Simulation summary

With r2SCAN+rVV10, we obtain for Cs2Cu2PaS4 (C2/m) a quadrupole coupling size (Cu) of 8.14 MHz and a highest NQR line (Cu) of 4.48 MHz. With r2SCAN meta-GGA, we obtain for Pt4Cu3CaO12 (Im-3, cubic) a quadrupole coupling size (Cu) of 23.8 MHz, a highest NQR line (Cu) of 12.3 MHz, a field gradient Vzz (O) of -15.6 ×10²¹ V/m², a field gradient's asymmetry (O) of 0.74, a quadrupole coupling size (O) of 9.64 MHz and a highest NQR line (O) of 2.66 MHz. Calculations on CsLi6BiO6 (R-3m) with r2SCAN meta-GGA yield a quadrupole coupling size (Li) of 0.183 MHz, a highest NQR line (Li) of 0.093 MHz, a field gradient Vzz (Bi) of 10.4 ×10²¹ V/m², a field gradient's asymmetry (Bi) of 0.00, a quadrupole coupling size (Bi) of 107 MHz and a highest NQR line (Bi) of 17.8 MHz. With r2SCAN+rVV10, we obtain for C16H12Cl2CoN8 (P-1, triclinic) a quadrupole coupling size (Cl) of 71.2 MHz and a highest NQR line (Cl) of 35.6 MHz.